Calculated properties

Calculations on the neutral As(C) defect (next to 6 Nb) in trigonal NbZrCAs [P-3m1, trigonal] (32-atom cell, from the pure elements) with r2SCAN+D3(BJ)-ATM yield a defect formation enthalpy ΔHf of 1.63 eV.
With r²SCAN, we obtain for rhombohedral NpUN2 [R-3m, rhombohedral] a U-site μ_spin magnitude (incl. SOC) of 0.93 Bohr magnetons and a Np-site μ_spin magnitude (incl. SOC) of 2.64 Bohr magnetons.
Calculations on K3CrO4 [Fmm2] with r2SCAN+U yield a percent a-axis strain at 1% volumetric strain of 0.35, an axial strain εb (%) at a volume strain of 1% of 0.15 and an axial strain εc (%) at a volume strain of 1% of 0.50.
Calculations on monoclinic CuLaSe2 [P2/m, monoclinic] (at 300 K) with r2SCAN+rVV10 yield a frequency at 50% cumulative lattice thermal conductivity of 30 cm-1 and a frequency at 90% cumulative lattice thermal conductivity of 69 cm-1.
Calculations on LiY2AgTe4 [P2/m] with r2SCAN+rVV10 yield a V/N of 28.6 A^3/atom.
With r²SCAN, we obtain for monoclinic BiRhSb [P21/c, monoclinic] an orbital-resolved DOS at EF for Rh 4d (eV⁻¹ per Rh atom) of 0.078, an orbital-resolved DOS at EF for Bi 6s (eV⁻¹ per Bi atom) of 0.010, an orbital-resolved DOS at EF for Bi 6p (eV⁻¹ per Bi atom) of 0.091, an orbital-resolved DOS at EF for Sb 5s (eV⁻¹ per Sb atom) of 0.016 and an orbital-resolved DOS at EF for Sb 5p (eV⁻¹ per Sb atom) of 0.078.
Calculations on monoclinic MnCo2Te6 [C2/m, monoclinic] with r2SCAN+rVV10 yield an orbital-resolved DOS at EF for Co 3d (eV⁻¹ per Co atom) of 0.42, an orbital-resolved DOS at EF for Mn 3d (eV⁻¹ per Mn atom) of 0.15, an orbital-resolved DOS at EF for Te 5s (eV⁻¹ per Te atom) of 0.006 and an orbital-resolved DOS at EF for Te 5p (eV⁻¹ per Te atom) of 0.32.
With r2SCAN+rVV10 with HSE06 band edges, we obtain for As on Ga's site in Ga2SbAs [I-42d] an emission bandwidth at room temperature for electron capture by a center of charge +1 of 0.20 eV.
With PET-MAD-S 1.6 (machine-learned potential), we obtain for a two-dimensional crystal of Ga3Tl3Se4Te2 a formation energy per atom of -0.38 eV/atom.
With HSE, we obtain for triclinic CuFrCl6 [P-1, triclinic] a computed Eg of 1.79 eV.
Calculations on hexagonal Ba(NO2)2·H2O [P65, hexagonal] with r²SCAN yield a mean Bader atomic volume of barium of 24.1 Å3, a mean Bader atomic volume of nitrogen of 11.0 Å3, a mean Bader atomic volume of hydrogen of 2.0 Å3 and a mean Bader atomic volume of oxygen of 15.5 Å3.
With r²SCAN, we obtain for La2YIr9 [R-3m] a distance between nearest iridium atoms of 2.60 Å, a closest Y–Ir contact distance of 3.08 Å and a closest La–Ir contact distance of 3.11 Å.
With HSE, we obtain for trigonal Al3GaP3As [P3m1, trigonal] an elastic modulus C33 of 180.8 GPa, an elastic modulus C44 of 40.75 GPa, a VRH Poisson's ratio of 0.256, an estimated Vickers hardness (empirical correlation) of 7.516 GPa, a longitudinal wave velocity of the polycrystalline aggregate of 6.942 km s⁻¹ and a polycrystalline transverse sound velocity of 3.977 km s⁻¹.
Calculations on tetragonal Ga2Ag5Sr2 [P4/mmm, tetragonal] with r²SCAN yield a spectral extent of optical hyperbolicity of 0.00 eV and a mean imaginary part of the interband dielectric function from 800 to 2500 nm of 34.
Calculations on beta-molybdenum diboride [R-3m, rhombohedral] with r²SCAN yield a percent a-axis strain at 1% volumetric strain of 0.37 and an axial strain εc (%) at a volume strain of 1% of 0.26.
Calculations on the Fe(Mn) defect in orthorhombic manganese monoboride [Cmcm, orthorhombic] (1 in 12) with HSE yield a density of states N(E) averaged over approximately EF ± 0.4 eV of 0.265 states/eV per atom, a spin polarization near the Fermi level of -24.69 %, a total magnetization of the cell of 34.53 Bohr magnetons and a max. atomic spin moment ms of 3.257 Bohr magnetons.
Calculations on cubic In4SbAs3 [Pm-3m, cubic] with r²SCAN yield a K0 of 67 GPa.
With r2SCAN with HSE06's opening, we obtain for an a-SiO2/largely crystalline HfO2 stack with a dipole layer of 75% Sn/25% Ti oxide (remark: a learned potential made the glass) a computed slab Eg of 3.690 eV.
Calculations on tetragonal GaFeMn2 [P4/mmm, tetragonal] with WC yield a density of states N(E) averaged over approximately EF ± 0.2 eV of 0.830 states/eV per atom, a mean Fermi speed of 2.506 10⁵ m/s, a spin polarization near the Fermi level of -4.75 % and a max. atomic spin moment ms of 1.942 Bohr magnetons.
With MACE-MPA-0 (machine-learned potential), we obtain for monoclinic Gd4O4SeS [C2/m, monoclinic] a polycrystalline transverse sound velocity of 2.797 km s⁻¹ and a ΘD (elastic) of 355.2 K.
Calculations on orthorhombic NiScSi3(100) surface [Cmmm, orthorhombic] (5.7 Å film) with r²SCAN yield a mean distance to the closest neighbouring atom of 2.362 Å, a vertical distance between the film's topmost and bottommost nuclei of 4.061 Å and a shortest interatomic distance of 2.185 Å.
With r2SCAN+rVV10, we obtain for PtCoO2(0001)/GaP(111)B a shortest interfacial contact distance of 2.25 Å and an interface dipole (ID) of -0.581 eV.
Calculations on amorphous Al0.38Hf0.37Si0.25O1.81 with r²SCAN (remark: a learned potential made the glass) yield a dielectric constant κ (static) of 9.512.
With HSE, we obtain for triclinic FeB12H12 [P-1, triclinic] a computed smallest valence-to-conduction band separation at the same k-point of 3.40 eV.
Calculations on rhombohedral Au3K2RbAs2 [R-3m, rhombohedral] with r2SCAN+rVV10 yield a basal-plane hole effective mass of 0.40 mₑ and a hole effective mass along the c axis of 2.1 mₑ.
With vdW-DF3-opt1, we obtain for rhombohedral Ti2ZrAl4O12 [R-3, rhombohedral] (+3% uniaxial strain along [11-20]) a computed min. direct gap of 3.191 eV.
With r²SCAN, we obtain for tetragonal zinc thioindate [I-4, tetragonal] a formation energy per atom of -0.82 eV/atom.
With GGA-PBEsol, we obtain for NbWCo9Cu [R3m] a V/N of 11.2 A^3/atom.
Calculations on tetragonal Ga2PbTe4 [I4, tetragonal] (temperature: 300) with Boltzmann equation in PET-MAD, on a structure that the potential relaxed and DFT didn't yield a relative coherence contribution to the lattice thermal conductivity at room temperature (BTE, machine-learned potential) of 6.38 %, a fraction of the scattering of heat-carrying phonons arising from four-phonon (4ph) processes at room temperature in a Boltzmann transport calculation with a machine learning interatomic potential (MLIP) of 8.8 %, a phonon mean free path at 50% cumulative lattice thermal conductivity at room temperature (BTE, machine-learning potential) of 24.0 nm, an a-axis lattice thermal conductivity at room temperature (BTE, machine-learned potential) of 0.81 W/(m·K), a BTE-calculated LTC along the b axis at room temperature using a machine-learning force field (MLFF) of 0.81 W/(m·K) and a κL along c at room temperature (MLIP-BTE) of 1.61 W/(m·K).
Calculations on monoclinic Pt3Rh4Ni2 [C2/m, monoclinic] with r²SCAN yield a formation energy per atom of -0.03 eV/atom.
Calculations on electrons as charge carriers in monoclinic Pb2SeO4F2 [C2/c, monoclinic] with HSE06 + SOC yield a S (300 K, doping 1e+18 cm⁻³) of -628 μV/K, a S (300 K, doping 1e+19 cm⁻³) of -430 μV/K, a S (300 K, doping 1e+20 cm⁻³) of -242 μV/K and a S (300 K, doping 1e+21 cm⁻³) of -93 μV/K.
With r2SCAN+rVV10, we obtain for monoclinic ThK2I4Br2 [C2/m, monoclinic] a m*h,b of 0.70 mₑ, a hole effective mass along the c axis of 1.4 mₑ and a hole effective mass perpendicular to the bc plane of 16 mₑ.